DFT results

Calculations on AgCu in R-3m with DFT-r2SCAN yield a cell volume V (hexagonal axes, 6 atoms) of 87.48 Å³.

With DFT-PBE, we obtain for AuCaAs in P63/mmc, hexagonal a cell volume V (Z = 2) of 137.6 Å³ and a volume per atom of 22.94 Å³.

Calculations on monoclinic CoGe in C2/m, monoclinic with DFT-PBEsol yield a cell volume V of 206.2 Å³, a number of atoms in the cell of 16 and a volume per atom of 12.89 Å³.

With DFT-r2SCAN, we obtain for Ga2Zn5 in I4/mmm, tetragonal a cell volume V of 212.9 Å³ and a number of formula units Z of 2.

With MACE-MPA-0 (machine-learned potential), we obtain for Ni2PdPt2Fe5 in P4/mmm, tetragonal a cell volume V (10 atoms) of 131.5 Å³.

Calculations on BiPb2TaO6 in I4/m with DFT-r2SCAN yield a cell volume V (Z = 2) of 299.5 Å³.

Calculations on PbMg3SrN4 in Cm, monoclinic with LAK yield a cell volume V of 270.3 Å³ and a number of formula units Z of 2.

With DFT-r2SCAN, we obtain for NbW4Si10 in I4/mmm a cell volume V (30 atoms) of 408.9 Å³.

Calculations on ordered CuAlSe1.5Te0.5 in C2, monoclinic with PET-MAD-S 1.6 (machine-learned potential) yield a cell volume V (16 atoms) of 368.0 Å³.

Calculations on Nb2O5 in Pmmn with HSE06+D3(BJ) yield a cell volume V of 191.4 Å³, a number of formula units Z of 2 and a volume per atom of 13.67 Å³.

With DFT-PBEsol, we obtain for ZnMg2S2Te in Cmc21, orthorhombic a cell volume V (24 atoms) of 584.1 Å³.

With r2SCAN+D3(BJ), we obtain for TeS2 in P212121, orthorhombic a cell volume V of 333.7 Å³ and a number of atoms in the cell of 12.

With PET-OMat-S (machine-learned potential), we obtain for NaCl-type NpAs a cell volume V (Z = 4) of 198.1 Å³.

Calculations on Cu2Au3 in I4/mmm, tetragonal with MACE-MPA-0 (machine-learned potential) yield a cell volume V (Z = 2) of 157.3 Å³.

With r2SCAN+U, we obtain for Cu2FeScO4 in P-3m1 a cell volume V (8 atoms) of 96.80 Å³.

Calculations on Tl3Pd2Sr in P6/mmm, hexagonal with DFT-r2SCAN yield a cell volume V (6 atoms) of 147.5 Å³ and a volume per atom of 24.58 Å³.